DFT results

formula; space group; theory; remark; result; measured
Ba₃Ge₂B₆O₁₆; P-1, #2; DFT-r2SCAN; -; "ion-clamped dielectric constant 2.99; ε_ion 6.02; RI 1.73; birefringence Δn 0.044; reflectance R (hν < E_g) 0.071; α_el 30.6 Å³ per formula unit"; -
MgS2O6F2; P-3; DFT-HSE06; -; "ion-clamped dielectric constant 2.11; RI 1.45; birefringence Δn 0.045; reflectance R (hν < E_g) 0.034; α_el 9.23 Å³ per formula unit"; -
Y₃Si₆N₁₁; P4bm, #100; DFT-HSE06; -; "ion-clamped dielectric constant 4.62; RI 2.15; birefringence Δn 0.042; reflectance R (hν < E_g) 0.133; α_el 31.0 Å³ per formula unit"; -
CoSbAsO₆; P-31c, #163; DFT-HSE06; -; "ion-clamped dielectric constant 3.85; RI 1.96; birefringence Δn 0.156; reflectance R (hν < E_g) 0.105; α_el 11.3 Å³ per formula unit"; -
TmAl₃C₃; P6₃/mmc, #194; DFT-r2SCAN; -; "ion-clamped dielectric constant 9.73; RI 3.12; birefringence Δn 0.135; reflectance R (hν < E_g) 0.265; α_el 15.2 Å³ per formula unit; maximum polar LO phonon wavenumber 848 1/cm"; -
fluorite-type strontium chloride; Fm-3m, #225; r2SCAN+D3; -; ion-clamped dielectric constant 2.79; electronic permittivity 2.7 (fluorite, 80 K)
TlDyTe₂; R-3m, #166; r2SCAN and r2SCAN+rVV10; -; "ion-clamped dielectric constant 9.03; ε_ion 11.4; RI 3.00; birefringence Δn 0.086; reflectance R (hν < E_g) 0.251; α_el 23.6 Å³ per formula unit"; -
Gd2Mo3O12; C2/c; r2SCAN and HSE06; -; "ion-clamped dielectric constant 3.88; ε_ion 8.10; RI 1.97; birefringence Δn 0.049; reflectance R (hν < E_g) 0.107; α_el 27.3 Å³ per formula unit"; Gd2Mo3O12 (orthorhombic, Pba2): refractive index 1.8142 (single crystal, at 1064.2 nm, least principal value)
BaSr2SnS4; Imma; DFT-HSE06; -; "ion-clamped dielectric constant 5.55; RI 2.36; birefringence Δn 0.078; reflectance R (hν < E_g) 0.163; α_el 32.3 Å³ per formula unit"; -
La(CN₂)F; P2₁/m, #11; DFT-HSE06; -; "ion-clamped dielectric constant 3.83; RI 1.96; birefringence Δn 0.472; reflectance R (hν < E_g) 0.105; α_el 7.81 Å³ per formula unit"; -
C2H12N6O8S2Zn; I-42d; r2SCAN and r2SCAN+rVV10; has imaginary modes; "ion-clamped dielectric constant 2.35; RI 1.53; birefringence Δn 0.004; reflectance R (hν < E_g) 0.044; α_el 23.2 Å³ per formula unit; maximum polar LO phonon wavenumber 3664 1/cm"; -
Fe(CO₃)(O₂); P1, #1; r2SCAN+U+rVV10 and HSE06; -; "ion-clamped dielectric constant 4.48; ε_ion 5.95; RI 2.12; birefringence Δn 0.646; reflectance R (hν < E_g) 0.128; α_el 9.57 Å³ per formula unit"; -
HgZn₂S₃; Fdd2, #43; r2SCANh; -; "ion-clamped dielectric constant 5.97; lowest optical phonon frequency at Γ 33 1/cm; max. Gamma-point phonon frequency (incl. LO/TO splitting) 341 1/cm"; -
Rb2Bi2(SeO3)3F2; Cm; DFT-HSE06; -; "ion-clamped dielectric constant 3.41; RI 1.85; birefringence Δn 0.116; reflectance R (hν < E_g) 0.088; α_el 32.3 Å³ per formula unit"; -
Ba₂CuF₆; I4/mmm, #139; DFT-HSE06; -; "ion-clamped dielectric constant 2.50; RI 1.58; birefringence Δn 0.003; reflectance R (hν < E_g) 0.051; α_el 10.7 Å³ per formula unit"; -
Cu₃Ta₇O₁₉; P6₃/m, #176; DFT-r2SCAN; -; "ion-clamped dielectric constant 6.07; ε_ion 50.6; RI 2.46; birefringence Δn 0.078; reflectance R (hν < E_g) 0.179; α_el 50.9 Å³ per formula unit"; -